Calculated properties

| compound | space group | method | conventional cell volume (Z = 4) [Å³] | volume per atom [Å³] |
|---|---|---|---|---|
| CsMnGeO4 | Pna21 | PBE+U | 496.4 | 17.73 |